Calculated properties

Compound & Symmetry & Method & CIE L* & Color coordinate a* & Colour coordinate b* & Chroma in the CIE L*a*b* colour space \\
\hline
MgPtAuIn & P4mm, #99 & r2SCAN & 88 & -3 & 8 & 8 \\